Simulation summary

Calculations on Al$_{4}$PtRu$_{3}$ (space group Pmmm, no. 47) with r2SCAN yield a ⟨q$_{Bader}$⟩(Ru) of -2.09 e, a ⟨q$_{Bader}$⟩(Pt) of -2.14 e and a ⟨q$_{Bader}$⟩(Al) of 2.10 e.